Calculated properties

## rhombohedral ordered In₀.₅Ga₀.₅Te (R3m, #160), temperature: 600, bands: hse06, carriers: electrons, doping: 19
strained cells' stresses (r2SCAN+rVV10) results
P-wave modulus M as provided to AMSET: 45 GPa

## Cu2InGaO4 (P-3m1)
strained cells' stresses (r2SCAN) results
P-wave modulus M as provided to AMSET: 215 GPa

## tetragonal Ca₃SnSe₄ (P4/mmm, #123)
strained cells' stresses (r2SCAN+rVV10) results
P-wave modulus M as provided to AMSET: 99 GPa

## rhombohedral CaSb₂Te₄ (R3̄m, #166)
strained cells' stresses (r2SCAN+rVV10) results
P-wave modulus M as provided to AMSET: 59 GPa

## monoclinic NaZn(SO₄)F (C2/c, #15)
strained cells' stresses (r2SCAN) results
P-wave modulus M as provided to AMSET: 111 GPa

## trigonal HgTe₅ (P3₂21, #154), temperature: 300, bands: hse06, carriers: electrons, doping: 19
strained cells' stresses (r2SCAN+rVV10) results
P-wave modulus M as provided to AMSET: 42 GPa

## tetragonal KPb₄LaSe₆ (I4₁/amd, #141), temperature: 600, bands: hse06, carriers: holes, doping: 19
strained cells' stresses (r2SCAN+rVV10) results
P-wave modulus M as provided to AMSET: 78 GPa

## rhombohedral Bi₂Te₂Se (R3̄m, #166), temperature: 600, bands: hse06, carriers: holes, doping: 19
strained cells' stresses (r2SCAN+rVV10) results
P-wave modulus M as provided to AMSET: 54 GPa